Simulation summary

| Formula | Space group | Case | Functional | Remark | Result |
|---|---|---|---|---|---|
| KNa2YSi6O15 | Imma | O vacancy, site 8h at 0 0.12 0.41 | DD-RSH-CAM | further charges may be stable | transition level ε(2+/0) measured from the VBM 5.84 eV; transition level ε(2+/0) measured down from the CBM 3.75 eV |
| polar orthorhombic HfO2 | Pca2_1 | Ti_Hf–V_O center | HSE06 | - | transition level ε(2+/+) measured from the VBM 3.38 eV; transition level ε(2+/+) measured down from the CBM 2.70 eV; transition level ε(+/−) measured from the VBM 4.22 eV; transition level ε(+/−) measured down from the CBM 1.87 eV; transition level ε(−/2−) measured from the VBM 5.17 eV; transition level ε(−/2−) measured down from the CBM 0.92 eV |
| monoclinic TiSn9O20 | C2/m | point defect Pm_Sn, on the 4i (0.2, 0, 0.2) site | r2SCAN with HSE06 band edges | further charges may be stable; 4f levels left out | transition level ε(0/−) measured from the VBM 0.84 eV; transition level ε(0/−) measured down from the CBM 2.43 eV |
| orthorhombic ScOCl | Pmmn | point defect N_O | HSE06 | - | transition level ε(3+/2+) measured from the VBM 0.19 eV; transition level ε(3+/2+) measured down from the CBM 5.80 eV; transition level ε(2+/0) measured from the VBM 1.36 eV; transition level ε(2+/0) measured down from the CBM 4.64 eV; transition level ε(0/−) measured from the VBM 1.83 eV; transition level ε(0/−) measured down from the CBM 4.16 eV |